Simulation summary

| Formula | Space group | Method | Magnetic moment [μB/formula unit] |
|---|---|---|---|
| lithium yttrium magnesium selenide (LiYMgSe3) | C2/m | r²SCAN+rVV10 | 0.00 |
| Hg3Sb2O2F8 | P-1 | r²SCAN+rVV10 | 0.00 |
| intermetallic V2Mn | I4/mmm | r2SCAN | 0.00 |
| MoSn15Ge8Si7As | P1 | r2SCAN | 0.00 |